Computed values

Mg4O10Ti3 [P1] by DFT-HSE06 → M_tot per f.u. 0.00 μB
Ca5VO6 [C2/m] by DFT-HSE06 → total magnetic moment 0.00 μB per formula unit
BaCd4MgO8Pb2 [I4/mmm] by DFT-r2SCAN → total magnetic moment per formula unit 0.00 μB
Cd3Cl6S8Ti4 [P-3] by r2SCAN+D4 → net magnetic moment 0.00 μB per formula unit
LaPt2Sn [P6_3/mmc] by DFT-r2SCAN → magnetic moment 0.00 μB/formula unit
Be2SSe [I-42d] by r2SCAN+rVV10 → magnetic moment per formula unit 0.00 μB
AcGaNpO6 [P312] by r2SCAN+U → magnetic moment 1.00 μB/formula unit
barium monoferrite [R-3m] by DFT-r2SCAN → total spin moment 0.00 μB per formula unit
LaMgY [I4mm] by DFT-r2SCAN → net magnetic moment 0.73 μB/formula unit
HfIn3Ti3 [P6_3/m] by DFT-r2SCAN → total spin moment per formula unit 0.00 μB
CaIr2O6Sr [Amm2] by LAK (remark: another spin order may be lower) → net magnetic moment 2.00 μB per formula unit
Ag3Mo2O8 [Cmce] by DFT-r2SCAN → total magnetic moment per formula unit 1.00 μB
Sr3BiO5 [C2/c] by DFT-r2SCAN → total magnetic moment 0.00 μB per formula unit
ZrP2O7 [R-3] by r2SCAN+U → total magnetic moment 0.00 μB per formula unit
As2Co2Sr [I4/mmm] by r2SCAN+rVV10 (remark: other calculations of this phase find no net moment) → total spin moment 1.45 μB per formula unit
O8TiV3 [Immm] by PW91 (remark: another spin order may be lower) → net magnetic moment 3.02 μB/formula unit